r2SCAN+rVV10 and r2SCAN predicts that Mg2TeSe [Cm] has a max. thickness-shear k² of 2.9 %, a largest effective transverse piezoelectric coefficient of a clamped film of 0.21 C/m2 and a maximum harvesting FOM (e_31,f)²/(ε_0ε_r) of 0.7 GPa.
DFT (r2SCAN) predicts that Y5Lu3O12 [P1] has a max. thickness-shear k² of 0.0 %, a largest effective transverse piezoelectric coefficient of a clamped film of 0.04 C/m2 and a maximum harvesting FOM (e_31,f)²/(ε_0ε_r) of 0.01 GPa.
DFT (r2SCAN) predicts that ZnInF4 [P1] has a max. thickness-shear k² of 7.9 %, a largest effective transverse piezoelectric coefficient of a clamped film of 1.03 C/m2 and a maximum harvesting FOM (e_31,f)²/(ε_0ε_r) of 8.3 GPa.
DFT (r2SCAN) gives AlCd2AgO4 [I-42m] a max. thickness-shear k² of 18.5 %, a largest effective transverse piezoelectric coefficient of a clamped film of 0.94 C/m2 and a maximum harvesting FOM (e_31,f)²/(ε_0ε_r) of 7.5 GPa.
r2SCAN+U and HSE06 predicts that V2CaO4 [C2221] has a max. thickness-shear k² of 0.0 %, a largest effective transverse piezoelectric coefficient of a clamped film of 0.13 C/m2 and a maximum harvesting FOM (e_31,f)²/(ε_0ε_r) of 0.11 GPa.
r2SCAN+rVV10 and r2SCAN gives Ag2BaGeSe4 [I222] a max. thickness-shear k² of 0.4 %, a largest effective transverse piezoelectric coefficient of a clamped film of 0.13 C/m2 and a maximum harvesting FOM (e_31,f)²/(ε_0ε_r) of 0.1 GPa.
r2SCAN+rVV10 and r2SCAN gives BeMgTe2 [I-42d] a max. thickness-shear k² of 0.1 %, a largest effective transverse piezoelectric coefficient of a clamped film of 0.08 C/m2 and a maximum harvesting FOM (e_31,f)²/(ε_0ε_r) of 0.1 GPa.
r2SCAN+U and HSE06 gives Ti4FeMgO10 [Amm2] a max. thickness-shear k² of 0.3 %, a largest effective transverse piezoelectric coefficient of a clamped film of 0.23 C/m2 and a maximum harvesting FOM (e_31,f)²/(ε_0ε_r) of 0.25 GPa.